{"compound": "alpha-germanium monotelluride", "system": "interstitial cobalt atom", "method": "r2SCAN+rVV10 with HSE06 band edges", "number of unpaired electrons in the +1 charge state": 2, "number of unpaired electrons in the -1 charge state": 0.00}
{"compound": "InAlSb2", "space_group": "I-42d", "system": "Sn on In's site", "method": "r2SCAN+rVV10 with HSE06 band edges", "remark": "further charges may be stable", "number of unpaired electrons in the +1 charge state": 0.00, "number of unpaired electrons in the 0 charge state": 1}
{"compound": "Sr3B2S6", "space_group": "C2/c", "system": "B on S's site, site 8f at 0.22 0.31 0.78", "method": "r2SCAN with HSE06 band edges", "remark": "further charges may be stable", "number of unpaired electrons in the +3 charge state": 0.00, "number of unpaired electrons in the +2 charge state": 1, "number of unpaired electrons in the 0 charge state": 1, "number of unpaired electrons in the -1 charge state": 0.00, "number of unpaired electrons in the -2 charge state": 1}
{"compound": "Cd2Na3AsO6", "space_group": "C2/m", "system": "antisite cadmium on the sodium sublattice, site 2a at 0 0 0", "method": "r2SCAN with HSE06 band edges", "remark": "further charges may be stable", "number of unpaired electrons in the +1 charge state": 0.00, "number of unpaired electrons in the 0 charge state": 1}